Calculated properties

orthorhombic LaAu$_2$Zn$_4$ (space group #65) / r2SCAN meta-GGA / width of the energy range where the principal components of Re ε differ in sign 0.00 eV / mean ε2 over 800–2500 nm (interband only, no Drude term) 34
SrCa5Se6 (space group C2/m), holes / HSE06+SOC / S (900 K, doping 1e+18 cm⁻³) 633 μV/K / S (900 K, doping 1e+19 cm⁻³) 435 μV/K / S (900 K, doping 1e+20 cm⁻³) 244 μV/K / S (900 K, doping 1e+21 cm⁻³) 98 μV/K